Simulation summary

r²SCAN+rVV10 with HSE06 band edges run on MgF2(100) (P42/mnm) on a RbErS2(10-14) (R-3m) substrate (remark: 4f levels left out) finished: valence band discontinuity ΔEv (positive if higher in MgF2) = -4.86 eV, conduction band discontinuity ΔEc (positive if higher in MgF2) = 1.61 eV
r²SCAN+rVV10 run on P21/m ZrTe3(001) on R-3c AlF3(11-20) finished: smallest cross-interface atomic separation = 3.41 angstrom, interface dipole Δ = -0.251 eV
optB88-vdW run on ordered PbCdS1.5Te0.5 (space group Pm) finished: hole effective mass mh* harmonically averaged over directions = 0.566 m0
r²SCAN, at 300 K with vibrations run on Au3Ac3As4 (space group I-43d) finished: V(300 K) from r2SCAN with phonon contributions = 26.06 Å3/atom
MACE-MPA-0 (machine-learned potential) run on Er2Ba2O5 (space group C2/m) finished: average volume per atom = 17 Å3/atom
HSE06 run on Cd2TeSe (space group I-42d), (110) surface, ending in Cd over TeSe, from the bulk band edges finished: E_vac − E_CBM = 4.5 eV
r²SCAN+rVV10 run on MoSr24Si7O7N (space group P1) finished: maximum magnetic moment on an individual atom = 4.00 μB, saturation magnetization = 0.00 T, energy of the lowest non-ferromagnetic order relative to the ferromagnetic state = -72 meV per magnetic atom
r2SCAN run on La2YbNbO6 (space group P21/c) finished: La 5d orbital occupancy per atom = 1.2, centre of gravity of the occupied La 5d states with respect to the top of the valence band = -6.06 eV, La 4f orbital occupancy per atom = 0.3, centre of gravity of the occupied La 4f states with respect to the top of the valence band = -4.32 eV, Yb 5d orbital occupancy per atom = 0.9, centre of gravity of the occupied Yb 5d states with respect to the top of the valence band = -6.05 eV
HSE06 run on ZnGa4P4S (space group R3m) finished: calculated Eg = 1.3 eV
r²SCAN+rVV10 run on RhSi(111) (P213)/Bi2O2Se(112) (I4/mmm) stack (remark: this method failed a lab check: work of separation) finished: work of interfacial separation = 1.69 J/m^2
r²SCAN+rVV10 with HSE06 band edges run on ordered MgTe0.5Se0.5 (space group P3m1), Li-on-Mg substitution, Wyck. 1a, frac. coords. 0 0 0, most defect-favoring growth limit (remark: further charges may be stable) finished: formation energy in the 0 charge state with the Fermi level at the valence band maximum = 1.08 eV, formation energy in the -1 charge state with the Fermi level at the valence band maximum = 1.62 eV
r2SCAN run on Sr3MnTi2O9 (space group P4/mmm) finished: G-modulus = 124 GPa, Young's modulus = 306 GPa
r²SCAN shifted to the HSE06 gap run on Nb2GdO6 (space group P-1) finished: index of refraction at 589 nm for light polarized 19° from the c-axis = 1.02, refractive index for 589 nm light polarised at an angle of 46° to the a-axis = 1.88, refractive index at 589 nm in a direction 44° from the b axis = 2.00
LDA run on Zn3AuMg4 (10-10) surface (space group R-3m), 6.6 Å thin film finished: electron work function = 4.2 eV
PBE0 run on zircon (ZrSiO4), P-on-Si substitution paired with a Si-site vacancy (remark: the host may rearrange around P_Si–v_Si(+3); P_Si–v_Si(+3) has rearranged away from the named sites; the host may rearrange around P_Si–v_Si(+2); P_Si–v_Si can rearrange into a lower defect; a lower state of P_Si–v_Si(+2) may be missing; a lower state of P_Si–v_Si(+3) may be missing) finished: (2+/3+) level relative to the valence band maximum = 1.09 eV
r²SCAN with HSE06 band edges run on AgCaSb (space group Pnma), La-on-Ca substitution, in the growth environment that most promotes this defect (remark: further charges may be stable) finished: energy of defect formation with the Fermi level at the gap centre = 0.77 eV